DFT results

MnMg$_3$O$_4$ in I4/mmm by PBEsol+DMFT at 600 K → magnetic-ion contribution to the states at the poorer edge of that gap 0.00 %